Calculated properties

non-crystalline Al–Hf–O (25 at.% Al, 12.5 at.% Hf and 62.5 at.% O), Si_Al center, site-averaged
functional: hybrid DFT (HSE06)
remark: this method missed its lab check; a learned potential made the glass
vertical charge transition level above the VBM, charge -1 to 0: 1.38 eV
vertical (Franck–Condon) -1 → 0 transition level below the CBM: 4.39 eV

Ce(AsO4)F [Pnma]
functional: DFT (r2SCAN)
convex hull distance ΔE_hull: 0.0 meV atom⁻¹
cohesive energy of the solid: 5.31 eV atom⁻¹
ρ: 4.80 g cm⁻³